DFT results

1. Sr2ScPd3As4 (space group P-4m2, no. 115): r²SCAN imaginary part of the interband dielectric function at 3 eV 10, imaginary part of the interband dielectric function at 5 eV 7.4